Computed values

At the r2SCAN level, V12PtGe3 (space group Pmmm) shows a mean Bader atomic volume of vanadium of 11.4 Å³, a mean Bader atomic volume of platinum of 22.0 Å³ and a mean Bader atomic volume of germanium of 18.3 Å³. At the r2SCAN+rVV10 level, RbTiSe₃ (space group P1̄) shows an energy above the ground-state hull of 12 meV/atom, an atomisation energy per atom of 4.04 eV per atom and a density ρ of 4.22 g cm⁻³. According to r2SCAN, BaMgZn₄Al₂ (space group R3̄m) has an imaginary dielectric function ε2 (interband only) at 3 eV of 16 and an imaginary dielectric function ε2 (interband only) at 5 eV of 2.5. At the r2SCAN level, Au₄Sn₃Bi (space group Cmmm) (remark: metallic, and in good metals electrons carry most of the heat) shows a B/G of 5.92, a longitudinal elastic wave velocity (vl) of 2.89 km/s, a speed of sound (transverse waves) of 1.07 km/s, an average elastic wave velocity vm of 1.22 km/s, a TD of 126 K and a minimal lattice thermal conductivity (k_min) of 0.34 W/(m K). According to r2SCAN with HSE06 band edges, Al substituting for Ge (AlGe) in GeSi₂O₆ (space group C2/c) (remark: further charges may be stable) has an acceptor ionization energy (0/-1) of 2.50 eV and an E_CBM - E(0/-1) of 4.13 eV. According to r2SCAN, PuMgBe₂H₈ (space group P3̄) has a (ρλ)_max (worst transport axis) of 817 ×10⁻¹⁶ Ω m² and a spin polarisation of the current of 100 %. According to r2SCAN + SOC, valence-band holes in ordered CdSe₀.₂S₀.₈ (space group R3m) has a thermoelectric power (TEP) at 300 K with doping of 1e+18 per cubic centimetre of 434 μV/K, a thermoelectric power (TEP) at 300 K with doping of 1e+19 per cubic centimetre of 237 μV/K, a thermoelectric power (TEP) at 300 K with doping of 1e+20 per cubic centimetre of 74 μV/K and a thermoelectric power (TEP) at 300 K with doping of 1e+21 per cubic centimetre of 26 μV/K. At the r2SCAN level, LiHo3Ge2O8F2 (space group C2/c) shows an absolute value of the nuclear quadrupole coupling constant of germanium of 34.2 MHz, a highest-frequency Ge NQR line of 5.61 MHz, a principal component of the electric field gradient at the fluorine site of 3.60 ×10²¹ V/m² and a fluorine electric field gradient (EFG) asymmetry parameter of 0.71. According to r2SCAN, karrooite (MgTi2O5) (space group Cmcm) has an energy of the self-trapped electron level below the conduction band edge of 0.90 eV, a stabilization energy due to electron self-trapping of 0.24 eV and an energy level below the CBM of an electron self-trapped on Ti of 0.90 eV. At the r2SCAN level, Ba₂Mg₅Zn₁₂ (space group R3̄m) shows a mean Bader atomic volume of barium of 27.0 Å³, a mean Bader atomic volume of magnesium of 7.4 Å³ and a mean Bader atomic volume of zinc of 23.7 Å³. At the r2SCAN level, Ba2ZnTcO6 (space group Fm-3m) shows an imaginary dielectric function ε2 (interband only) at 0.5 eV of 1.2, an imaginary dielectric function ε2 (interband only) at 0.75 eV of 0.08, an imaginary dielectric function ε2 (interband only) at 1 eV of 0.00, an imaginary dielectric function ε2 (interband only) at 1.25 eV of 0.00, an imaginary dielectric function ε2 (interband only) at 1.5 eV of 0.00 and an imaginary dielectric function ε2 (interband only) at 2 eV of 1.3. According to r2SCAN, SrMgGaGe₂ (space group I4̄m2) has a real dielectric function ε1(633 nm) of 10 and an imaginary part of the dielectric function at 633 nm of 20. According to r2SCAN with HSE06 band edges, an O vacancy (VO) in 2H delafossite CuAlO₂ (remark: further charges may be stable) has a 0–0 transition energy for electron capture starting from charge state +1 of 2.40 eV, a relaxation energy for electron capture in charge state +1 of 0.57 eV, an average phonon energy for electron capture in charge state +1 of 56 meV, a lower limit on the Huang–Rhys factor for electron capture by a center of charge +1 of 10.2, a classical barrier for nonradiative electron capture in the +1 charge state of 1.47 eV and a vertical emission energy for radiative electron capture by the +1 state of 1.83 eV. According to GFN1-xTB (tight binding), InGa₃P₃As (space group R3m) ((0001) in-plane biaxial strain of -1.5%, no out-of-plane cell relaxation) (remark: without LO-TO splitting) has a highest phonon wavenumber at q = 0 (without LO–TO splitting) of 357 cm⁻¹. At the AMSET without the carriers' screening of phonons (r2SCAN's bands fitted to HSE06's, with spin-orbit coupling) level, Ag₂HfO₃ (space group R3c) (temperature: 900, bands: hse06, carriers: electrons, doping: 19) shows an AMSET electron drift mobility at T = 900 K of 7 cm²/Vs, an AMSET-calculated n-type mobility at 900 K along the axis with the second-highest mobility of 3 cm²/Vs, a fraction of electron scattering due to polar phonons in the pure crystal at 900 K of 90 %, an electron POP scattering rate at 900 K (undoped crystal) of 362.8 per ps, a μn from AMSET at 900 K and 10¹⁹ electrons/cm³ of 6 cm²/Vs and an AMSET n-type conductivity at 900 K for n = 10¹⁹ cm⁻³ of 10 S/cm. According to r2SCAN+U+rVV10, MgMn₂I₆ (space group C2/m) has a single-layer electron affinity of 3.22 eV, a geometric thickness of one layer (without vdW radii) of 3.34 Å, a monolayer strain on release from the crystal of 0.0 %, a stacking period per layer in the parent crystal of 6.88 Å and a min. interlayer contact length of 4.27 Å. According to HSE06, MgPt₇Ge₂Bi₂ (space group I4/mmm) has a computed band-gap energy of 0.00 eV. At the r2SCAN level, Mg₂PdIn (space group P4/mmm) shows an a-axis resistivity at 300 K of 5.8 uOhm cm and an electrical resistivity along the c axis at 300 K of 7.2 uOhm cm. According to r2SCAN, Mg₂Co₅B₄ (space group Fmmm) has an imaginary dielectric function ε2 (interband only) at 0.5 eV of 35, an imaginary dielectric function ε2 (interband only) at 0.75 eV of 31, an imaginary dielectric function ε2 (interband only) at 1 eV of 38, an imaginary dielectric function ε2 (interband only) at 1.25 eV of 30, an imaginary dielectric function ε2 (interband only) at 1.5 eV of 23 and an imaginary dielectric function ε2 (interband only) at 2 eV of 17. At the r2SCAN level, YRh2Al9 (space group I41/amd) shows a shear modulus of elasticity of 50.3 GPa, a Young's modulus of elasticity of 132 GPa, a Poisson ratio of 0.31, a density ρ of 4.57 g cm⁻³, a bulk modulus (K) of 119 GPa and an AU of 0.08. According to r2SCAN, NbVCAs (space group P6₃mc) has a principal component of the electric field gradient at the niobium site of 2.42 ×10²¹ V/m², a niobium electric field gradient (EFG) asymmetry parameter of 0.00, an absolute value of the nuclear quadrupole coupling constant of niobium of 18.7 MHz, a highest-frequency Nb NQR line of 3.12 MHz, a principal component of the electric field gradient at the vanadium site of 0.77 ×10²¹ V/m² and a vanadium electric field gradient (EFG) asymmetry parameter of 0.00. At the r2SCAN with HSE06 band edges level, Nb substituting for Hf (NbHf) in Ca₂HfO₄ (space group Pbam) shows an acceptor ionization energy (0/-1) of 4.81 eV. According to r2SCAN, NaI₃O₈ (space group P4̄) has an isochoric specific heat capacity (298 K) of 0.441 J/(g K). At the r2SCAN level, Li₂Pb₃NpS₆ (space group C2/m) shows a ΔEf of -1.18 eV per atom.